First-principles data

compound	symmetry	method	result
TlCeP2S7	P21/c, No. 14	r2SCAN+rVV10 shifted to the HSE06 gap	refractive index at 589 nm nearly normal to the bc plane 2.23; refractive index n along [010] at λ = 589 nm 2.25; principal refractive index at 589 nm (axis inclined 3° to c) 2.28
AmSiF7	P21, No. 4	r2SCAN shifted to the HSE06 gap	n(589 nm) at 30° from the a axis 1.47; refractive index n along [010] at λ = 589 nm 1.48; principal refractive index at 589 nm (axis inclined 41° to c) 1.49